First-principles data

Task: estimate the r2SCAN+rVV10 result for ZrTe2 (P-3c1).
Answer: sliding barrier ΔE_slide 0.40 meV/Å^2 and interlayer slip barrier (harder-to-shear interface if there are two) 0.40 meV/Å^2

Task: estimate the r2SCAN+rVV10 result for rhombohedral InYSe3 (R3m, No. 160).
Answer: sliding barrier ΔE_slide 2.77 meV/Å^2